Computed values

ZrAuCuIn in F-43m, no. 216 by PBEsol → volume of the unit cell (Z = 4) 281.8 Å³
Cd2GeSiAs4 in I-42m, no. 121 by LDA → volume of the unit cell 383.6 Å³, number of atoms in the cell 16
TaC in P-62m, no. 189 by LAK → volume of the unit cell 74.54 Å³, number of formula units Z 3, volume per atom 12.42 Å³
BaNbF6 in Fm-3m, no. 225 by PBEsol → volume of the unit cell 746.9 Å³, number of atoms in the cell 32
NbSn2 in Fddd, no. 70 by r²SCAN+rVV10 → volume of the unit cell (48 atoms) 1069 Å³, volume per atom 22.27 Å³
LaSiP3 in P2_1, no. 4 by r2SCAN → volume of the unit cell (20 atoms) 443.4 Å³, volume per atom 22.17 Å³
Sr3Au2SnPb3 in Cm, no. 8 by r2SCAN → volume of the unit cell (18 atoms) 545.7 Å³, volume per atom 30.32 Å³
LiB6 in Pm-3m, no. 221 by r2SCAN → volume of the unit cell 70.35 Å³, number of atoms in the cell 7